First-principles data

formula & symmetry & case & theory & remark & result \\
\hline
Cu₂MnCl₄ & No. 65 & - & r2SCAN+U & - & distance to the convex hull 51 meV atom⁻¹; crystallographic density Dx 3.75 g cm⁻³ \\
C₇H₉AuN₄S₂ & No. 2 & - & r2SCAN+rVV10 & - & distance to the convex hull 226 meV atom⁻¹; cohesive energy 4.52 eV/atom; crystallographic density Dx 2.50 g cm⁻³; E_form (SOC) 0.011 eV/atom \\
Cs₂AuBr & No. 166 & - & HSE06 hybrid DFT & - & calculated Eg^dir 3.730 eV \\
SnSeTe & No. 12 & under biaxial strain of +0.5% in the (100) plane & DFT-LDA & - & volume per atom 27.0 Å^3/atom \\
zinc blende Si₀.₅Ge₀.₅ & No. 216 & V_Si–V_Ge, long-range-ordered alloy & HSE06 hybrid DFT & v_Ge–v_Si can rearrange into a lower defect; v_Ge(-3) can rearrange into a lower defect & binding energy for n-type limit, EF = Ec (positive means attraction) 1.21 eV \\
NiCrTiS₄ & No. 74 & 300 K & r2SCAN meta-GGA & metallic, and in good metals electrons carry most of the heat; the lattice part leaves out scattering by electrons, so may be too high & phonon thermal conductivity 6.6 W/mK; lattice contribution to thermal conductivity in the isotopically pure limit 6.6 W/mK; polycrystalline lattice thermal conductivity (100 nm grain size) 3.7 W/mK; lattice thermal diffusivity αL 3.1 mm²/s; isochoric heat capacity Cv 2.15 MJ/(m³ K); heat-capacity-weighted anharmonic linewidth (% of frequency) 2.2 \\
Y3ScO6 & Ia-3 & N on O's site, in the growth that favours it most & r2SCAN with HSE06 band edges & further charges may be stable & formation energy at the VBM for charge state +3 -2.18 eV; formation energy at the VBM for charge state +2 -0.82 eV; formation energy at the VBM for charge state 0 2.31 eV; formation energy at the VBM for charge state -1 4.69 eV \\
Mg₂HgZnTeSe₃ & No. 25 & - & mBEEF & - & formation energy from the elements -0.85 eV/atom \\